First-principles data

[DFT-PBE] CsRbHfF₆ in P3m1: unit-cell volume (9 atoms) = 178.0 Å³
[SevenNet-0 (machine-learned potential)] KSrHfBiO₆ in P4₂/mmc: unit-cell volume = 295.1 Å³, number of atoms in the cell = 20
[DFT-PBEsol] MnCo5Ni4 in Pmmm (remark: doubtful): unit cell volume = 103.5 Å³, number of atoms in the cell = 10, volume per atom = 10.35 Å³
[PET-OMat-S (machine-learned potential)] AgCuMnSiTe₄ in I4̄: unit cell volume = 467.9 Å³, number of atoms in the cell = 16, volume per atom = 29.25 Å³
[PET-OMat-S (machine-learned potential)] VGe₂ in I4/mmm: cell volume V = 89.50 Å³, number of atoms in the cell = 6
[DFT-HSE06] CsH₂N in Cm: conventional cell volume = 157.1 Å³, number of atoms in the cell = 8
[DFT-PBEsol] TaMo₄ in R3̄m: unit cell volume (hexagonal axes, Z = 3) = 235.8 Å³
[r2SCAN+rVV10] cubic perovskite TlCdCl₃: conventional cell volume = 136.9 Å³, number of formula units Z = 1